MoO2(HPO4)·H2O (space group P2_1/m, #11) was studied in GW (G0W0 from r2SCAN), where its calculated bandgap energy equals 6.00 eV.
Within SCAN, C5Zr4 (space group I4/m, #87) (remark: doubtful: it includes the strain energy of another functional's geometry) is found to have a ΔHf of -0.15 eV atom⁻¹.
CsGaO10P2U (space group P-1, #2) was studied in r2SCAN shifted to the HSE06 gap, where its threshold energy for direct absorption of 1 per micrometer equals 4.80 eV, its calculated excess of the optical onset over the energy gap equals 0.19 eV, its threshold energy for direct absorption of 10 per micrometer equals 5.13 eV, its direct contribution to the absorption coefficient at 589 nm equals 0.00 per μm and its η_max of an ideal 0.5 μm thick solar cell (direct transitions only) equals 0.0 %.
Pd5Zn3 (space group Cmmm, #65) was studied in r²SCAN, where its plasma energy ħω_p equals 5.36 eV, its square root of the mean-square Fermi velocity equals 7.43 ×10⁵ m/s, its figure of merit ρ0λ equals 13.4 ×10⁻¹⁶ Ω m², its lowest plasma frequency ωp equals 4.83 eV, its largest intraband plasma frequency equals 5.80 eV and its ρλ product along the best axis equals 11.8 ×10⁻¹⁶ Ω m².
amorphous Hf0.7B0.3O1.85 on GaN was studied in r2SCAN with hybrid band edges (remark: a learned potential made the glass), where its valence band offset ΔEv (positive if lower in Hf0.7B0.3O1.85) equals 1.126 eV.
Ti10AlSb5 (space group I422) was studied in r²SCAN, where its DOS at the Fermi level (SOC included) equals 0.89 per eV per atom.
Within r2SCAN+U+rVV10, Cl6CoCsRu (space group C2, #5) is found to have a hole effective mass at 5° from the a axis of 4.9 m0 and an effective mass of holes at 5° to the ab-plane normal of 33 m0.
S18Sb11 (space group P1, #1) was studied in r2SCAN+rVV10 (remark: metallic, and in good metals electrons carry most of the heat), where its K/μ equals 1.59, its longitudinal sound velocity equals 2.78 km s⁻¹, its S-wave velocity VS equals 1.62 km s⁻¹, its mean sound speed equals 1.80 km s⁻¹, its TD equals 182 K and its minimum lattice thermal conductivity equals 0.39 W/m·K.